[MACE-MPA-0 (machine-learned potential)] TaCrGe in P-62m: lowest ω_opt(Γ) (< 0 if imaginary) = 80.38 1/cm
[DFT (PBEsol)] MgLaAl2 in P4/mmm, no. 123: lowest ω_opt(Γ) (< 0 if imaginary) = 108.7 1/cm
[PET-OMAD-S (machine-learned potential)] MgBeGe2P4 in I-4: lowest ω_opt(Γ) (< 0 if imaginary) = 110.1 1/cm
[PET-OMat-S (machine-learned potential)] ScPtCoIn in F-43m, no. 216: lowest ω_opt(Γ) (< 0 if imaginary) = 120.8 1/cm
[DFT-LDA] Li4CuNF2 in Immm, no. 71: lowest ω_opt(Γ) (< 0 if imaginary) = -124.7 1/cm
[PET-MAD-S 1.6+D3(BJ) (machine-learned potential)] HgZnSe2 in P-4m2: lowest ω_opt(Γ) (< 0 if imaginary) = 28.61 1/cm, κl,avg (300 K) = 1.605 W m⁻¹ K⁻¹, basal-plane (⊥ c) lattice thermal conductivity at T = 300 K = 1.895 W m⁻¹ K⁻¹, c-axis phonon thermal conductivity κph at T = 300 K = 1.024 W m⁻¹ K⁻¹, lattice thermal conductivity (κxx + κyy + κzz)/3 at 300 K with one isotope per element = 1.617 W m⁻¹ K⁻¹
[SevenNet-0 (machine-learned potential)] Ca3Cd2P4 in C2/m: lowest ω_opt(Γ) (< 0 if imaginary) = 68.21 1/cm
[HISS] CaZnSi in I4_1md, no. 109: lowest ω_opt(Γ) (< 0 if imaginary) = 113.0 1/cm
[PET-OMat-S (machine-learned potential)] Fe2Ni2Al in R-3m, no. 166: lowest ω_opt(Γ) (< 0 if imaginary) = 173.2 1/cm
[GAM] antiperovskite Ca3SnO, -1.5% uniaxial strain along [111] (remark: doubtful): lowest ω_opt(Γ) (< 0 if imaginary) = 124.8 1/cm
[HSE06 hybrid DFT] VPtGe in P2_1/m, no. 11: lowest ω_opt(Γ) (< 0 if imaginary) = 105.5 1/cm
[SevenNet-0 (machine-learned potential)] SrCaPt2Ga in Imm2, no. 44, -1% biaxial strain in the (010) plane: lowest ω_opt(Γ) (< 0 if imaginary) = 56.97 1/cm